DFT results

Ba5Dy8Zn4O21 (space group #87) / r²SCAN / elastic stiffness constant C11 235 GPa / elastic stiffness constant C12 82.0 GPa / elastic stiffness constant C13 71.6 GPa / elastic stiffness constant C33 292 GPa / elastic stiffness constant C44 43.9 GPa / elastic stiffness constant C66 63.7 GPa
Ruddlesden–Popper NaPrTiO4 / r²SCAN / elastic stiffness constant C11 224 GPa / elastic stiffness constant C12 63.8 GPa / elastic stiffness constant C13 98.7 GPa / elastic stiffness constant C33 159 GPa / elastic stiffness constant C44 52.7 GPa / elastic stiffness constant C66 78.3 GPa
Ca3CuSi3 (space group #12) / r²SCAN / elastic stiffness constant C11 108 GPa / elastic stiffness constant C12 34.8 GPa / elastic stiffness constant C13 18.0 GPa / elastic stiffness constant C22 127 GPa / elastic stiffness constant C23 32.3 GPa / elastic stiffness constant C33 121 GPa
Ta9VO25 (space group I-4) / r²SCAN / elastic stiffness constant C16 -67.2 GPa
HfTeSe4 (space group #12) / r2SCAN+rVV10 / elastic stiffness constant C46 -9.8 GPa
Mn4Co3Rh (space group #139) / r²SCAN / elastic stiffness constant C11 349 GPa / elastic stiffness constant C12 89.8 GPa / elastic stiffness constant C13 147 GPa / elastic stiffness constant C33 290 GPa / elastic stiffness constant C44 128 GPa / elastic stiffness constant C66 74.5 GPa
Al2W3O12 (space group Pbcn) / r²SCAN / elastic stiffness constant C44 52.6 GPa / elastic stiffness constant C55 35.6 GPa / elastic stiffness constant C66 33.0 GPa
AgIn5Se8 (space group P-42m) / r2SCAN+rVV10 and r2SCAN / elastic stiffness constant C11 49.2 GPa / elastic stiffness constant C12 34.6 GPa / elastic stiffness constant C13 25.3 GPa / elastic stiffness constant C33 41.2 GPa / elastic stiffness constant C44 19.0 GPa / elastic stiffness constant C66 29.2 GPa
Y6Ge2SiTe3 (space group #12) / r2SCAN+rVV10 / elastic stiffness constant C46 -8.1 GPa
Sr2GaO3Cl (space group P4/nmm) / r²SCAN / elastic stiffness constant C11 157 GPa / elastic stiffness constant C12 93.1 GPa / elastic stiffness constant C13 38.2 GPa / elastic stiffness constant C33 70.9 GPa / elastic stiffness constant C44 46.2 GPa / elastic stiffness constant C66 92.0 GPa
Sr7V4Te12O41 (space group #2) / r²SCAN / elastic stiffness constant C11 90.9 GPa / elastic stiffness constant C12 16.8 GPa / elastic stiffness constant C13 15.4 GPa / elastic stiffness constant C22 68.0 GPa / elastic stiffness constant C23 24.7 GPa / elastic stiffness constant C33 104 GPa
CuInAl4S8 (space group #160) / r²SCAN / elastic stiffness constant C11 161 GPa / elastic stiffness constant C12 60.5 GPa / elastic stiffness constant C13 51.1 GPa / elastic stiffness constant C33 181 GPa / elastic stiffness constant C44 39.6 GPa / elastic stiffness constant C14 18.1 GPa